- Ba2Ag5CmS6 (C2/m): r²SCAN Vzz(Ba) 2.59 ×10²¹ V/m², barium electric field gradient (EFG) asymmetry parameter 0.06, magnitude of e²qQ/h at the Ba site 14.8 MHz, max. NQR freq. (Ba) 7.39 MHz
- TiNi6Ge (P4/mmm): r²SCAN Vzz(Ti) -1.77 ×10²¹ V/m², titanium electric field gradient (EFG) asymmetry parameter 0.00, magnitude of e²qQ/h at the Ti site 10.6 MHz, max. NQR freq. (Ti) 2.27 MHz, Vzz(Ge) -1.44 ×10²¹ V/m², germanium electric field gradient (EFG) asymmetry parameter 0.00